Calculated properties

Q: What does r2SCAN meta-GGA give for Ag$_{6}$AuIn$_{2}$ [C2/m]?
A: The 400–700 nm absorption cross section per volume of a sphere in water in the small-particle limit is 19 μm²/μm³ and the 700–1350 nm absorption cross section per volume of a sphere in water in the small-particle limit is 1.8 μm²/μm³.

Q: What does r2SCAN meta-GGA give for KCo$_{2}$In$_{9}$ [P6/mmm]?
A: The 400–700 nm absorption cross section per volume of a sphere in water in the small-particle limit is 11 μm²/μm³ and the 700–1350 nm absorption cross section per volume of a sphere in water in the small-particle limit is 3.0 μm²/μm³.

Task: estimate the r2SCAN meta-GGA result for Ba$_{2}$In$_{6}$Ga$_{3}$ [P-62m].
Answer: 400–700 nm absorption cross section per volume of a sphere in water in the small-particle limit 11 μm²/μm³ and 700–1350 nm absorption cross section per volume of a sphere in water in the small-particle limit 3.1 μm²/μm³

Q: What does r2SCAN meta-GGA give for La$_{8}$Zn$_{2}$Si [C2/m]?
A: The 400–700 nm absorption cross section per volume of a sphere in water in the small-particle limit is 16 μm²/μm³ and the 700–1350 nm absorption cross section per volume of a sphere in water in the small-particle limit is 3.7 μm²/μm³.

Q: What does r2SCAN meta-GGA give for RhBiAs [P2$_{1}$/c]?
A: The 400–700 nm absorption cross section per volume of a sphere in water in the small-particle limit is 7.8 μm²/μm³ and the 700–1350 nm absorption cross section per volume of a sphere in water in the small-particle limit is 2.8 μm²/μm³.

Q: What does r²SCAN+rVV10 give for Ba$_{2}$Y$_{3}$Se$_{6}$ [C2/m]?
A: The 400–700 nm absorption cross section per volume of a sphere in water in the small-particle limit is 1.2 μm²/μm³ and the 700–1350 nm absorption cross section per volume of a sphere in water in the small-particle limit is 5.5 μm²/μm³.

Task: estimate the r2SCAN meta-GGA result for Sc$_{2}$Cu$_{3}$Si [P6$_{3}$/mmc].
Answer: 400–700 nm absorption cross section per volume of a sphere in water in the small-particle limit 17 μm²/μm³ and 700–1350 nm absorption cross section per volume of a sphere in water in the small-particle limit 6.2 μm²/μm³

Task: estimate the r2SCAN meta-GGA result for ScPtSi [Pnma].
Answer: 400–700 nm absorption cross section per volume of a sphere in water in the small-particle limit 16 μm²/μm³ and 700–1350 nm absorption cross section per volume of a sphere in water in the small-particle limit 7.1 μm²/μm³

Q: What does r2SCAN meta-GGA give for Hf4GaSiC2 [P-6m2]?
A: The 400–700 nm absorption cross section per volume of a sphere in water in the small-particle limit is 16 μm²/μm³ and the 700–1350 nm absorption cross section per volume of a sphere in water in the small-particle limit is 5.1 μm²/μm³.

Q: What does r2SCAN meta-GGA give for Sr2AuN [Cmcm]?
A: The 400–700 nm absorption cross section per volume of a sphere in water in the small-particle limit is 17 μm²/μm³ and the 700–1350 nm absorption cross section per volume of a sphere in water in the small-particle limit is 4.0 μm²/μm³.

Q: What does r2SCAN meta-GGA give for Ti$_{2}$Pd$_{8}$As [Immm]?
A: The 400–700 nm absorption cross section per volume of a sphere in water in the small-particle limit is 10 μm²/μm³ and the 700–1350 nm absorption cross section per volume of a sphere in water in the small-particle limit is 3.2 μm²/μm³.

Q: What does r2SCAN meta-GGA give for Rh$_{3}$Zn$_{2}$Si [Cmmm]?
A: The 400–700 nm absorption cross section per volume of a sphere in water in the small-particle limit is 15 μm²/μm³ and the 700–1350 nm absorption cross section per volume of a sphere in water in the small-particle limit is 6.7 μm²/μm³.

Q: What does r2SCAN meta-GGA give for Zr4AsN3 [P63/mmc]?
A: The 400–700 nm absorption cross section per volume of a sphere in water in the small-particle limit is 28 μm²/μm³ and the 700–1350 nm absorption cross section per volume of a sphere in water in the small-particle limit is 3.2 μm²/μm³.

Task: estimate the r2SCAN meta-GGA result for Y$_{4}$RuIn [F-43m].
Answer: 400–700 nm absorption cross section per volume of a sphere in water in the small-particle limit 15 μm²/μm³ and 700–1350 nm absorption cross section per volume of a sphere in water in the small-particle limit 5.4 μm²/μm³

Task: estimate the r2SCAN meta-GGA result for In2Ga17 [R-3m].
Answer: 400–700 nm absorption cross section per volume of a sphere in water in the small-particle limit 3.5 μm²/μm³ and 700–1350 nm absorption cross section per volume of a sphere in water in the small-particle limit 0.91 μm²/μm³

Task: estimate the r2SCAN meta-GGA result for B33 ZrPt.
Answer: 400–700 nm absorption cross section per volume of a sphere in water in the small-particle limit 15 μm²/μm³ and 700–1350 nm absorption cross section per volume of a sphere in water in the small-particle limit 5.3 μm²/μm³

Q: What does r2SCAN meta-GGA give for CaRh4As3 [P4/mmm]?
A: The 400–700 nm absorption cross section per volume of a sphere in water in the small-particle limit is 17 μm²/μm³ and the 700–1350 nm absorption cross section per volume of a sphere in water in the small-particle limit is 4.4 μm²/μm³.

Q: What does r2SCAN meta-GGA give for Pd$_{3}$Pt$_{2}$Au [P4/mmm]?
A: The 400–700 nm absorption cross section per volume of a sphere in water in the small-particle limit is 15 μm²/μm³ and the 700–1350 nm absorption cross section per volume of a sphere in water in the small-particle limit is 2.7 μm²/μm³.

Q: What does r2SCAN meta-GGA give for BaCu$_{2}$Sb$_{2}$ [I4/mmm]?
A: The 400–700 nm absorption cross section per volume of a sphere in water in the small-particle limit is 14 μm²/μm³ and the 700–1350 nm absorption cross section per volume of a sphere in water in the small-particle limit is 7.9 μm²/μm³.

Q: What does r2SCAN meta-GGA give for La$_{3}$Au$_{2}$Zn [P4/mmm]?
A: The 400–700 nm absorption cross section per volume of a sphere in water in the small-particle limit is 28 μm²/μm³ and the 700–1350 nm absorption cross section per volume of a sphere in water in the small-particle limit is 5.9 μm²/μm³.

Q: What does r2SCAN meta-GGA give for Ag$_{8}$Te$_{2}$S [C2/m]?
A: The 400–700 nm absorption cross section per volume of a sphere in water in the small-particle limit is 14 μm²/μm³ and the 700–1350 nm absorption cross section per volume of a sphere in water in the small-particle limit is 8.5 μm²/μm³.

Q: What does r2SCAN meta-GGA give for Sr5InGa5 [P-6m2]?
A: The 400–700 nm absorption cross section per volume of a sphere in water in the small-particle limit is 20 μm²/μm³ and the 700–1350 nm absorption cross section per volume of a sphere in water in the small-particle limit is 5.8 μm²/μm³.

Task: estimate the r2SCAN meta-GGA result for Y$_{3}$Ge$_{2}$S [Immm].
Answer: 400–700 nm absorption cross section per volume of a sphere in water in the small-particle limit 20 μm²/μm³ and 700–1350 nm absorption cross section per volume of a sphere in water in the small-particle limit 11 μm²/μm³

Task: estimate the r2SCAN meta-GGA result for Sn3AsP2 [I4/mmm].
Answer: 400–700 nm absorption cross section per volume of a sphere in water in the small-particle limit 7.4 μm²/μm³ and 700–1350 nm absorption cross section per volume of a sphere in water in the small-particle limit 5.8 μm²/μm³

Q: What does r2SCAN meta-GGA give for TbPd2Ge2 [I4/mmm]?
A: The 400–700 nm absorption cross section per volume of a sphere in water in the small-particle limit is 24 μm²/μm³ and the 700–1350 nm absorption cross section per volume of a sphere in water in the small-particle limit is 6.6 μm²/μm³.

Q: What does r2SCAN meta-GGA give for Sc$_{5}$HfPd$_{6}$ [Immm]?
A: The 400–700 nm absorption cross section per volume of a sphere in water in the small-particle limit is 30 μm²/μm³ and the 700–1350 nm absorption cross section per volume of a sphere in water in the small-particle limit is 6.8 μm²/μm³.

Task: estimate the r2SCAN meta-GGA result for La2Cu3Zn2 [C2/m].
Answer: 400–700 nm absorption cross section per volume of a sphere in water in the small-particle limit 24 μm²/μm³ and 700–1350 nm absorption cross section per volume of a sphere in water in the small-particle limit 4.7 μm²/μm³

Task: estimate the r2SCAN meta-GGA result for ZrNb$_{4}$Mo$_{5}$ [P4/mmm].
Answer: 400–700 nm absorption cross section per volume of a sphere in water in the small-particle limit 12 μm²/μm³ and 700–1350 nm absorption cross section per volume of a sphere in water in the small-particle limit 3.7 μm²/μm³

Task: estimate the r2SCAN meta-GGA result for Hf$_{6}$MoSb$_{2}$ [P-62m].
Answer: 400–700 nm absorption cross section per volume of a sphere in water in the small-particle limit 14 μm²/μm³ and 700–1350 nm absorption cross section per volume of a sphere in water in the small-particle limit 4.7 μm²/μm³

Task: estimate the r2SCAN meta-GGA result for BaNi$_{4}$Si$_{12}$ [Im-3].
Answer: 400–700 nm absorption cross section per volume of a sphere in water in the small-particle limit 11 μm²/μm³ and 700–1350 nm absorption cross section per volume of a sphere in water in the small-particle limit 4.4 μm²/μm³

Task: estimate the r²SCAN+rVV10 result for GeTe [P3m1].
Answer: 400–700 nm absorption cross section per volume of a sphere in water in the small-particle limit 4.5 μm²/μm³ and 700–1350 nm absorption cross section per volume of a sphere in water in the small-particle limit 0.78 μm²/μm³

Task: estimate the r2SCAN meta-GGA result for Sr$_{2}$Rh$_{4}$InGa$_{3}$ [P-4m2].
Answer: 400–700 nm absorption cross section per volume of a sphere in water in the small-particle limit 23 μm²/μm³ and 700–1350 nm absorption cross section per volume of a sphere in water in the small-particle limit 5.1 μm²/μm³